Computed values

* elpasolite TiNaK2F6: PBE highest magnetic moment on any atom 0.69 μ_B, net magnetization 0.08 T, min(E_non-FM) − EFM 0.0 meV per magnetic atom
* AgLaF4 [P4/mmm]: r2SCAN mass density 5.57 g/cm³, energy relative to competing phases 58 meV atom⁻¹
* HfWNb2N4 [P-6m2]: LDA density of electronic states g(E) within roughly 0.2 eV on either side of the Fermi level 0.345 states/eV per atom
* In3Zr [Pm-3m]: r2SCAN formation energy per atom -0.28 eV atom⁻¹